{"formula": "wolframite-type magnesium tungsten oxide", "xc": "r2SCAN+U", "unit cell volume [Å³]": 131.2, "number of atoms in the cell": 12}